Simulation summary

BEEF-vdW gives Hf4TiS6Se4 (P3m1) a unit cell volume of 374.4 Å³, a number of formula units Z of 1 and a volume per atom of 24.96 Å³.

GGA-PBEsol gives rhombohedral LaAgF₄ (R3̄m) a cell volume (hexagonal axes, 18 atoms) of 288.6 Å³.

GGA-PBEsol gives rhombohedral Mg₂STe (R3̄m) a unit cell volume (hexagonal axes) of 514.4 Å³ and a number of formula units Z of 6.

GGA-PBEsol predicts that Ga (R-3m) has a unit cell volume (hexagonal axes, 36 atoms) of 790.8 Å³ and a volume per atom of 21.97 Å³.

r2SCAN+rVV10 predicts that tetragonal CaIn₂Te₄ (I4̄) has a unit cell volume of 507.8 Å³, a number of atoms in the cell of 14 and a volume per atom of 36.27 Å³.

HSE gives cubic LiAt (F4̄3m) a conventional cell volume of 289.6 Å³ and a number of atoms in the cell of 8.

DFT-LDA gives cubic TaRu₃ (Pm3̄m) a volume of the unit cell of 55.94 Å³, a number of formula units Z of 1 and a volume per atom of 13.98 Å³.

OFR2 predicts that cubic AuCu (Pm3̄m) has a unit-cell volume (2 atoms) of 28.51 Å³.

GGA-PBE predicts that monoclinic Ta₃SbO₁₀ (Pm) has a cell volume (14 atoms) of 197.9 Å³ and a volume per atom of 14.13 Å³.

GGA-PBE predicts that trigonal GeSi₂ (P3m1) has a unit cell volume (12 atoms) of 258.0 Å³.

PET-OMat-S (machine-learned potential) gives rhombohedral PdCo (R3̄m) (remark: not the ground state) a volume of the unit cell (hexagonal axes) of 80.17 Å³, a number of formula units Z of 3 and a volume per atom of 13.36 Å³.

r²SCAN gives tetragonal La₂BiAs (P4/mmm) a unit cell volume of 133.6 Å³ and a number of formula units Z of 1.

GGA-PBE predicts that orthorhombic TiTaCoAl₃ (Amm2) has a unit cell volume (Z = 2) of 181.4 Å³.

OFR2 predicts that cubic BiTe (Fm3̄m) has a volume of the conventional unit cell of 261.7 Å³ and a number of atoms in the cell of 8.

r²SCAN predicts that triclinic Lu₈O₁₁ (P1) has a volume of the conventional unit cell of 556.3 Å³, a number of atoms in the cell of 38 and a volume per atom of 14.64 Å³.

SevenNet-0 (machine-learned potential) predicts that tetragonal CuAgGaBO₄ (I4̄) has a unit cell volume (Z = 2) of 172.8 Å³.

HSE gives ceria (CeO₂) a cell volume of 157.0 Å³ and a number of formula units Z of 4.

r²SCAN predicts that orthorhombic KNi₂P₂ (Cmcm) has a cell volume V of 378.2 Å³ and a number of atoms in the cell of 20.

r²SCAN gives Ru4Pt3 (I4/mmm) a cell volume V of 200.4 Å³, a number of formula units Z of 2 and a volume per atom of 14.31 Å³.

r²SCAN predicts that orthorhombic SrY₃HfN₅ (Immm) has a unit cell volume of 2323 Å³, a number of atoms in the cell of 160 and a volume per atom of 14.52 Å³.

GGA-PBEsol gives Mn2AlGa (P4/mmm) a volume of the conventional unit cell of 49.36 Å³ and a number of formula units Z of 1.

r²SCAN predicts that tetragonal LuCuAs₂ (P4/nmm) has a volume of the conventional unit cell (8 atoms) of 143.4 Å³.

SevenNet-0 (machine-learned potential) predicts that orthorhombic La₂ZnGe₃Si₃ (Amm2) has a volume of the unit cell of 382.6 Å³ and a number of formula units Z of 2.

PBE+U predicts that CaMn3Ge4O12 (Im-3) has a conventional cell volume of 414.4 Å³ and a number of formula units Z of 2.

r²SCAN predicts that cubic La₁₂Co₆Ga (Im3̄) has a unit-cell volume (Z = 2) of 1042 Å³.

r²SCAN predicts that triclinic AlPOSe₃ (P1) has a volume of the conventional unit cell (6 atoms) of 145.8 Å³.

HSE gives tetragonal LaGd₄Y₃O₈Te₂F₄ (P4mm) a conventional cell volume of 365.9 Å³ and a number of atoms in the cell of 22.

r²SCAN gives orthorhombic LaCoC₂ (Amm2) a volume of the conventional unit cell (Z = 2) of 108.9 Å³.

GGA-PBE gives rocksalt ZrN a unit-cell volume (Z = 4) of 96.97 Å³.

SevenNet-0 (machine-learned potential) predicts that tetragonal KHF₂ (I4/mcm) has a volume of the conventional unit cell of 226.6 Å³ and a number of formula units Z of 4.

r2SCAN+U predicts that orthorhombic Cs₂NiFeO₄ (Cmc2₁) has a cell volume (Z = 4) of 619.2 Å³.

r²SCAN gives ilmenite-type CaSnO₃ a volume of the unit cell (hexagonal axes, Z = 6) of 401.2 Å³ and a volume per atom of 13.37 Å³.